DFT (r2SCAN) run on La6Ag5Al [Cmmm] finished: plasma frequency = 3.03 eV, rms Fermi velocity = 3.51 ×10⁵ m/s, resistivity times mean free path = 20.7 ×10⁻¹⁶ Ω m², lowest plasma frequency = 3.00 eV, highest plasma frequency = 3.08 eV, resistivity times mean free path along best axis = 19.5 ×10⁻¹⁶ Ω m²
r2SCAN+rVV10 run on Ba8P5 [C2/m] finished: plasma frequency = 0.62 eV, rms Fermi velocity = 1.79 ×10⁵ m/s, resistivity times mean free path = 256 ×10⁻¹⁶ Ω m², lowest plasma frequency = 0.45 eV, highest plasma frequency = 0.79 eV, resistivity times mean free path along best axis = 157 ×10⁻¹⁶ Ω m²
DFT (r2SCAN) run on Th5Sn4 [P63/mcm] finished: plasma frequency = 2.63 eV, rms Fermi velocity = 3.60 ×10⁵ m/s, resistivity times mean free path = 27.6 ×10⁻¹⁶ Ω m², lowest plasma frequency = 1.92 eV, highest plasma frequency = 3.65 eV, resistivity times mean free path along best axis = 15.3 ×10⁻¹⁶ Ω m²
DFT (r2SCAN) run on Sr2AmRuO6 [P21/c] finished: plasma frequency = 0.28 eV, rms Fermi velocity = 0.99 ×10⁵ m/s, resistivity times mean free path = 684 ×10⁻¹⁶ Ω m², lowest plasma frequency = 0.22 eV, highest plasma frequency = 0.31 eV, resistivity times mean free path along best axis = 584 ×10⁻¹⁶ Ω m²
r2SCAN+rVV10 run on Ir3AuBi8 [R-3] finished: plasma frequency = 2.86 eV, rms Fermi velocity = 3.56 ×10⁵ m/s, resistivity times mean free path = 24.6 ×10⁻¹⁶ Ω m², lowest plasma frequency = 2.77 eV, highest plasma frequency = 3.04 eV, resistivity times mean free path along best axis = 23.4 ×10⁻¹⁶ Ω m²
DFT (r2SCAN) run on Li8Pb3 [R-3m] finished: plasma frequency = 3.97 eV, rms Fermi velocity = 7.71 ×10⁵ m/s, resistivity times mean free path = 25.0 ×10⁻¹⁶ Ω m², lowest plasma frequency = 2.70 eV, highest plasma frequency = 4.47 eV, resistivity times mean free path along best axis = 20.0 ×10⁻¹⁶ Ω m²
DFT (r2SCAN) run on Sc5Au2Ga2 [Cmce] finished: plasma frequency = 2.16 eV, rms Fermi velocity = 2.37 ×10⁵ m/s, resistivity times mean free path = 29.2 ×10⁻¹⁶ Ω m², lowest plasma frequency = 1.80 eV, highest plasma frequency = 2.53 eV, resistivity times mean free path along best axis = 24.1 ×10⁻¹⁶ Ω m²
r2SCAN+rVV10 run on Y6Sn2TeSe3 [C2/m] finished: plasma frequency = 3.41 eV, rms Fermi velocity = 6.22 ×10⁵ m/s, resistivity times mean free path = 27.2 ×10⁻¹⁶ Ω m², lowest plasma frequency = 3.09 eV, highest plasma frequency = 3.58 eV, resistivity times mean free path along best axis = 24.2 ×10⁻¹⁶ Ω m²
DFT (r2SCAN) run on Rh3Ir [I4/mmm] finished: plasma frequency = 8.55 eV, rms Fermi velocity = 5.90 ×10⁵ m/s, resistivity times mean free path = 4.26 ×10⁻¹⁶ Ω m², lowest plasma frequency = 8.14 eV, highest plasma frequency = 8.75 eV, resistivity times mean free path along best axis = 4.10 ×10⁻¹⁶ Ω m²
DFT (r2SCAN) run on Hf2C [Fd-3m] finished: plasma frequency = 2.77 eV, rms Fermi velocity = 3.81 ×10⁵ m/s, resistivity times mean free path = 29.7 ×10⁻¹⁶ Ω m²
DFT (r2SCAN) run on La2CuGe [P21/m] finished: plasma frequency = 1.70 eV, rms Fermi velocity = 1.94 ×10⁵ m/s, resistivity times mean free path = 36.6 ×10⁻¹⁶ Ω m², lowest plasma frequency = 1.26 eV, highest plasma frequency = 1.98 eV, resistivity times mean free path along best axis = 28.7 ×10⁻¹⁶ Ω m²
DFT (r2SCAN) run on SrMg2AuZn [I4mm] finished: plasma frequency = 5.90 eV, rms Fermi velocity = 7.53 ×10⁵ m/s, resistivity times mean free path = 11.6 ×10⁻¹⁶ Ω m², lowest plasma frequency = 5.85 eV, highest plasma frequency = 5.93 eV, resistivity times mean free path along best axis = 10.9 ×10⁻¹⁶ Ω m²